Nb-V-W compound Nb2V5W2 (space group P-1, triclinic) by r²SCAN -> D(EF) 1.03 per eV per atom
Gd2TeI2 (space group R-3m) by r2SCAN+rVV10 -> D(EF) 0.32 per eV per atom